Simulation summary

When AuCl in Cmme is calculated with DFT-r2SCAN, the unit cell volume (24 atoms) is 631.4 Å³. We ran DFT (LDA) on A15 V3Pd in Pm-3n and found that its unit cell volume is 104.2 Å³ and its number of formula units Z is 2. When B2 ScRh is calculated with rVV10, the cell volume V is 34.06 Å³, the number of atoms in the cell is 2 and the volume per atom is 17.03 Å³. When BaLa4Ag5 in P4/mmm, tetragonal is calculated with DFT-r2SCAN, the unit cell volume is 288.8 Å³, the number of formula units Z is 1 and the volume per atom is 28.88 Å³. When Mg3RuNi2In3 in P-62m is calculated with optPBE-vdW, the cell volume V is 161.3 Å³ and the number of formula units Z is 1. When Fe3PdC in Pm-3m, cubic is calculated with DFT-r2SCAN, the unit cell volume (Z = 1) is 57.84 Å³. When BaTeBr in Immm, orthorhombic is calculated with DFT-PBEsol, the volume of the unit cell is 455.5 Å³ and the number of formula units Z is 4. When BaCuSF in P4/nmm, tetragonal is calculated with DFT-HSE06, the volume of the conventional unit cell (Z = 2) is 153.5 Å³.